* CaPbGa4O8 (space group Imm2, no. 44): r2SCAN + spin-orbit coupling valence-band spin-splitting energy 0.00 meV, spin-splitting parameter α of the valence band 0.06 eV Å, CB spin splitting 230 meV
* Cs2MgTe2 (space group Ibam): r2SCAN + spin-orbit coupling valence-band spin-splitting energy 0.00 meV, spin-splitting parameter α of the valence band 0.00 eV Å, CB spin splitting 0.00 meV, conduction-band spin-splitting constant α 0.00 eV Å
* KAg5Cl6 (space group C2/m, no. 12): r2SCAN + spin-orbit coupling valence-band spin-splitting energy 0.00 meV, spin-splitting parameter α of the valence band 0.00 eV Å, CB spin splitting 0.00 meV, conduction-band spin-splitting constant α 0.00 eV Å
* MgGeI4 (space group C2/m, no. 12): r2SCAN + spin-orbit coupling valence-band spin-splitting energy 0.00 meV, spin-splitting parameter α of the valence band 0.00 eV Å, CB spin splitting 0.00 meV, conduction-band spin-splitting constant α 0.00 eV Å